Simulation summary

bromoform (CHBr₃) [P6₃]
functional: HSE06+D3
conventional cell volume (10 atoms): 265.9 Å³

monoclinic Ag₃In₃Te₅Se [Cm]
functional: DFT-PBEsol
conventional cell volume (24 atoms): 608.2 Å³

MnRu3Ga4 [Im-3m]
functional: DFT (r2SCAN)
conventional cell volume (16 atoms): 218.1 Å³
volume per atom: 13.63 Å³

BaMg3Si2 [C2/m]
functional: DFT (r2SCAN)
conventional cell volume (36 atoms): 867.6 Å³

cubic GaF [Fm-3m]
functional: DFT (r2SCAN)
conventional cell volume (8 atoms): 140.2 Å³

Cd4MgHgZn2Te8 [Imm2]
functional: PET-OMAD-S+D3(BJ) (machine-learned potential)
conventional cell volume: 1002 Å³
number of formula units Z: 2

tetragonal CaCoNiSn₂ [I-4m2]
functional: DFT-PBEsol
conventional cell volume (Z = 2): 197.1 Å³

tetragonal TiMnPt₂ [P4/mmm]
functional: DFT (r2SCAN)
conventional cell volume: 59.24 Å³
number of atoms in the cell: 4

orthorhombic Sr₃PbMn₄O₁₀ [Pmn2₁]
functional: r2SCAN+U
conventional cell volume: 458.6 Å³
number of formula units Z: 2

trigonal B₂Al₄P₅As [P3m1]
functional: optB86b-vdW
conventional cell volume: 217.1 Å³
number of formula units Z: 1

monoclinic Sr₂TaSbO₆ [C2/m]
functional: DFT (r2SCAN)
conventional cell volume: 287.0 Å³
number of atoms in the cell: 20

triclinic C₁₃H₁₅NO₃ [P-1]
functional: r2SCAN+rVV10
conventional cell volume: 547.8 Å³
number of atoms in the cell: 64

tetragonal KAlTe₂ [I4/mcm]
functional: DFT (r2SCAN)
conventional cell volume: 524.2 Å³
number of formula units Z: 4

monoclinic Ca₂ThHfO₆ [P2₁/c]
functional: DFT (r2SCAN)
conventional cell volume (20 atoms): 283.2 Å³

tetragonal TiAgZn₄ [P4/mmm]
functional: DFT (r2SCAN)
conventional cell volume: 89.58 Å³
number of formula units Z: 1

monoclinic ordered Sn₀.₂₅Ge₀.₂₅Si₀.₅ [P2/m]
functional: DFT (r2SCAN)
conventional cell volume: 1949 Å³
number of atoms in the cell: 80

rhombohedral Y₂Sc₅N₇ [R-3m]
functional: PET-MAD-S 1.6 (machine-learned potential)
conventional cell volume (hexagonal axes, Z = 3): 513.2 Å³
volume per atom: 12.22 Å³

monoclinic SnSi₃ [Cm]
functional: DFT (r2SCAN)
conventional cell volume: 374.2 Å³
number of formula units Z: 4

PtAu [P4/mmm]
functional: DFT (r2SCAN)
conventional cell volume: 98.40 Å³
number of atoms in the cell: 6
volume per atom: 16.40 Å³

rhombohedral TiCr₃O₆ [R3]
functional: PET-OMat-S (machine-learned potential)
conventional cell volume (hexagonal axes): 315.9 Å³
number of atoms in the cell: 30
volume per atom: 10.53 Å³

trigonal ordered Na₀.₅Li₀.₅Te [P3m1]
functional: PET-OMAD-S (machine-learned potential)
conventional cell volume (8 atoms): 222.1 Å³
volume per atom: 27.76 Å³

cubic EuB₆ [Pm-3m]
functional: DFT-PBE
conventional cell volume (Z = 1): 71.75 Å³
volume per atom: 10.25 Å³

Mg [I4/mmm]
functional: PET-OMAD-S (machine-learned potential)
conventional cell volume: 44.83 Å³
number of atoms in the cell: 2

cubic RbCaIrH₆ [F-43m]
functional: hybrid DFT (HSE06)
conventional cell volume (Z = 4): 464.6 Å³
volume per atom: 12.90 Å³